Simulation summary

Calculations on CaNi2Al9 (P6/mmm) with r2SCAN yield an E_hull of 9 meV atom⁻¹, an energy of cohesion of 4.01 eV/atom, an electronic density of states at the Fermi level N(E_F) of 0.32 per eV per atom, a bare Sommerfeld coefficient of 9.1 mJ/(mol K²) and a theoretical density of 3.23 g/cm^3.

With r2SCAN, we obtain for CaGaAl (P4/nmm) an E_hull of 7 meV atom⁻¹, an energy of cohesion of 3.31 eV/atom, an electronic density of states at the Fermi level N(E_F) of 0.26 per eV per atom, a bare Sommerfeld coefficient of 1.86 mJ/(mol K²) and a theoretical density of 3.43 g/cm^3.

Calculations on MnFe15 (Pm-3m) with r2SCAN yield a heat capacity at constant pressure (T = 300 K) of 379 J/(mol K), a heat capacity per unit mass at room temperature of 0.424 J/g·K and an electronic part of the specific heat of 6 J/(mol K).

Calculations on ZrAgIn2 (P4/mmm) with PET-MAD, by thermodynamic integration yield a m.p. (universal ML force field) of 1121 K, a melting enthalpy ΔH_m from a foundation-model potential of 79.6 kJ/mol and a relative volume change upon melting from a universal machine-learning interatomic potential of 8.7 %.

Calculations on Nb2TaRh (P4/mmm) with PBEsol+DMFT yield an electronic specific-heat coefficient γ of 9.536 mJ/(mol K²).

Calculations on Sr8In2Sn (Immm) with r2SCAN yield an E_hull of 98 meV atom⁻¹, an energy of cohesion of 2.40 eV/atom, an electronic density of states at the Fermi level N(E_F) of 0.36 per eV per atom, a bare Sommerfeld coefficient of 9.2 mJ/(mol K²), a theoretical density of 4.02 g/cm^3 and an E_form (SOC) of -0.359 eV/atom.

Calculations on Li4P2S6 (P-3m1) with r2SCAN yield a molar heat capacity at constant volume at 50 K of 41 J/(mol K), a molar heat capacity at constant volume at 100 K of 126 J/(mol K), a molar heat capacity at constant volume at 200 K of 218 J/(mol K), a molar heat capacity at constant volume at 298 K of 254 J/(mol K), a molar heat capacity at constant volume at 600 K of 287 J/(mol K) and a molar heat capacity at constant volume at 1000 K of 294 J/(mol K).

With PBEsol+DMFT, we obtain for Rh4NiCu5 (P3m1) an electronic specific-heat coefficient γ of 45.96 mJ/(mol K²).